First-principles data

KBr2Cl (R-3m) | PET-OMAD-S (machine-learned potential) | energy relative to the composition-weighted average of KBr3 and KCl3 in their R-3m forms 59.18 meV/atom